According to DFT-LDA, tetragonal Al3 Fe1 Ru4 (space group No. 123) has a twist of the spin spiral, by the generalised Bloch theorem of 0 ° per nm.